First-principles data

HfZrO4 (space group Pc), Mg on Hf's site next to W on Hf's site, an ordered alloy; PBE0 (remark: some electrons of Mg_Hf–W_Hf(-5) may be the host's own; Mg_Hf–W_Hf(-5) may not be converged; some electrons of W_Hf(-3) may be the host's own); binding energy (positive if they attract) (Mg_Hf(-2) + W_Hf(-3) → Mg_Hf–W_Hf(-5)) -0.68 eV
cubic diamond (C), Cᵢ-Sn_C complex; hybrid DFT (HSE06) (remark: Sn_C–C_i(0) may not be converged); binding energy (positive if they attract) (Sn_C(0) + C_i(0) → Sn_C–C_i(0)) 2.09 eV
baddeleyite (ZrO₂), Si_Zr-Si_Zr complex; hybrid DFT (HSE06) (remark: some electrons of Si_Zr–Si_Zr(-2) may be the host's own; a level of Si_Zr–Si_Zr may be missing); binding energy (positive if they attract) (Si_Zr(-1) + Si_Zr(-1) → Si_Zr–Si_Zr(-2)) 0.95 eV
wurtzite ZnO, S_O-S_O complex; DFT (r2SCAN); binding energy (positive if they attract) (S_O(0) + S_O(0) → S_O–S_O(0)) -0.08 eV
beta-Si₃N₄ (space group #176), O_N-Hf_Si complex; PBE0 (remark: some electrons of Hf_Si(-2) may be the host's own; the host may rearrange around O_N(-1)); binding energy (positive if they attract) (Hf_Si(-2) + O_N(-1) → Hf_Si–O_N(-3)) 1.96 eV
zinc-blende InP (space group F-43m), P on In's site next to P on In's site; hybrid DFT (HSE06); binding energy (positive if they attract) (P_In(+1) + P_In(+1) → P_In–P_In(+2)) 1.02 eV; binding energy (positive if they attract) (P_In(0) + P_In(0) → P_In–P_In(0)) 0.92 eV; binding energy (positive if they attract) (P_In(0) + P_In(0) + 2 e⁻ → P_In–P_In(-2)) 1.04 eV
cubic ZnTe, V_Zn-V_Zn complex; DFT (r2SCAN) (remark: v_Zn–v_Zn can rearrange into a lower defect); binding energy (positive if they attract) (v_Zn(-1) + v_Zn(-1) → v_Zn–v_Zn(-2)) 0.07 eV; binding energy (positive if they attract) (v_Zn(-2) + v_Zn(-1) → v_Zn–v_Zn(-3)) -0.30 eV; binding energy (positive if they attract) (v_Zn(-2) + v_Zn(-2) → v_Zn–v_Zn(-4)) -1.41 eV
zincblende Si₀.₅Ge₀.₅, V_Si-V_Ge complex, ordered alloy phase; hybrid DFT (HSE06) (remark: v_Ge–v_Si can rearrange into a lower defect; v_Ge(0) can rearrange into a lower defect); binding energy (positive if they attract) (Fermi level at the valence band's top) 1.90 eV
alpha-quartz SiO₂, Mg_Si-Mg_Si complex; hybrid DFT (HSE06) (remark: Mg_Si–Mg_Si(-3) may not be converged; Mg_Si–Mg_Si can rearrange into a lower defect); binding energy (positive if they attract) (Mg_Si(-2) + Mg_Si(-1) → Mg_Si–Mg_Si(-3)) -0.58 eV
diamond cubic Si (space group Fd-3m), Ga on Si's site next to Ga on Si's site; DFT (r2SCAN); binding energy (positive if they attract) (Ga_Si(-1) + Ga_Si(-1) → Ga_Si–Ga_Si(-2)) -0.58 eV
β-Ga₂O₃, Zn_Ga-F_O complex; hybrid DFT (HSE06); binding energy (positive if they attract) (Fermi level at the host's own trapped hole's level) 0.01 eV; binding energy (positive if they attract) (Fermi level at mid-gap) 0.88 eV; binding energy (positive if they attract) (Fermi level at the conduction band's bottom) 0.88 eV; binding energy (positive if they attract) (between neutral defects) 4.08 eV
sinoite (Si₂N₂O), Hᵢ-Hᵢ complex; PBE0; binding energy (positive if they attract) (H_i(+1) + H_i(+1) → H_i–H_i(+2)) -0.83 eV; binding energy (positive if they attract) (H_i(-1) + H_i(+1) → H_i–H_i(0)) 3.30 eV